DFT results

[r2SCAN] largely disordered CaSr gate electrode on a-ZrO2 (remark: a learned potential made the glass): work function of the parted electrode = 2.772 eV, unrelaxed work of separation = 3.717 J/m²
[r2SCAN] Ta3Zr gate electrode on a-HfO2 (remark: a learned potential made the glass): work function of the parted electrode = 3.59 eV, unrelaxed work of separation = 3.35 J/m²
[r2SCAN] IrV on amorphous ZrO2 (remark: a learned potential made the glass): work function of the parted electrode = 4.14 eV, unrelaxed work of separation = 3.28 J/m²
[r2SCAN] crystalline Mo3HfN4 gate electrode on a-Al2O3, interfacial oxygen 4.5 nm⁻² (remark: a learned potential made the glass): work function of the parted electrode = 5.682 eV